Simulation summary

Task: estimate the r2SCAN result for TiSi3C4 in P3m1.
Answer: lattice constant a 3.126 Å, lattice constant c 10.40 Å, density 3.398 g/cm³, mean distance to the nearest neighbour 1.906 Å, shortest distance from C to its first shell of neighbours 1.879 Å and longest distance from C to its first shell of neighbours 2.076 Å

Task: estimate the PBEsol result for Ta_Sc in Sn6ScCa in P4/mmm (1 out of 4).
Answer: lattice constant a 4.648 Å, lattice constant c 9.138 Å, mean distance from the doped site to its 12 nearest neighbours 3.274 Å and change in volume per atom 0.173 %